| compound | symmetry | theory | remark | result |
|---|---|---|---|---|
| MgFeCr4O8 | Imm2 | SevenNet-0 (machine-learned potential) | doubtful | volume of the unit cell (28 atoms) 309.5 Å³ |
| CaO2H2 | No. 164 | r2SCAN+D3 | - | cell volume 52.50 Å³; number of formula units Z 1 |
| Mn2SeTe | P-6m2 | PBE | - | volume of the conventional unit cell (4 atoms) 85.22 Å³; volume per atom 21.30 Å³ |
| Rb2PbCdBr6 | Fm-3m | r2SCAN+rVV10 | - | volume of the conventional unit cell 1451 Å³; number of formula units Z 4 |